DFT results

DFT-LDA predicts that SrCdZn2Si2 (P-3m1) has a conventional cell volume of 114.3 Å³, a number of atoms in the cell of 6 and a volume per atom of 19.05 Å³.
r2SCAN+rVV10 gives KTe2 (Imm2) a conventional cell volume (Z = 6) of 681.8 Å³ and a volume per atom of 37.88 Å³.
r2SCAN meta-GGA predicts that CsTl2TaSe4 (I-42m) has a conventional cell volume (16 atoms) of 558.0 Å³.
r2SCAN meta-GGA predicts that Mn2Co2RhSb2 (P-4m2) has a conventional cell volume of 110.5 Å³ and a number of atoms in the cell of 7.